(110)-oriented Ba1 Ge1 Mg1 surface (P2₁3), t_film = 10.2 Å by HSE06 => E_vac − E_VBM 2.63 eV
(010)-oriented Al2 As3 In1 surface (Cc), InAlAs₂-terminated, with As beneath, from the bulk band edges by r2SCAN+rVV10 => E_vac − E_VBM 5.47 eV
(100)-oriented S1 Se1 Te1 Zn3 surface (Imm2), t_film = 10.1 Å by PBEsol => E_vac − E_VBM 5.27 eV
(100)-oriented Co1 Sb1 Se1 surface (P2₁3), non-spin-polarized by r2SCAN => E_vac − E_VBM 4.97 eV
AlSiCN (P3m1), (11-20) surface by r2SCAN => E_vac − E_VBM 5.35 eV
(112̄0)-oriented Ca1 Se5 Zn4 surface (P3m1) by r2SCAN => E_vac − E_VBM 5.57 eV
(101̄4)-oriented K1 S2 Sc1 surface (R3̄m) by r2SCAN+rVV10 => E_vac − E_VBM 4.94 eV
(112̄)-oriented B2 Ba2 Ca1 O6 surface (C2/m), O-terminated, with O and Ba beneath, from the bulk band edges by r2SCAN => E_vac − E_VBM 4.86 eV
(010)-oriented Cu1 F11 Na1 Zr2 surface (P1̄), terminated by half a plane of CuF₂, with F beneath, from the bulk band edges by HSE06 => E_vac − E_VBM 9.75 eV
InAlSe2 (P-1), (010) surface, 15.1 Å film by PBEsol => E_vac − E_VBM 5.08 eV
(101̄0)-oriented magnesium oxide surface (P6₃/mmc) by r2SCAN => E_vac − E_VBM 2.91 eV [experimental value: MgO (Fm-3m): surface ionisation energy 6.7 eV (MIES)]
(010)-oriented Hf3 O12 Sn1 Sr4 surface (P1̄), terminated by 2 O, with SrO beneath, from the bulk band edges by HSE06 => E_vac − E_VBM 7.32 eV
Rb2Co3S4 (Ibam), (110) surface, ending in Rb over 2 S, from the bulk band edges by HSE06 => E_vac − E_VBM 5.03 eV
(100)-oriented As1 Be2 Ge2 P3 surface (C2), terminated by half a plane of P, with BeGe beneath, from the bulk band edges by HSE06 => E_vac − E_VBM 5.85 eV
(001)-oriented rubidium difluorophosphate surface (Pnma) by PBEsol => E_vac − E_VBM 6.95 eV
Sr2SnVO6 (P21/c), (010) surface, ending in O over O and Sr2SnVO2, from the bulk band edges by r2SCAN+U => E_vac − E_VBM 5.37 eV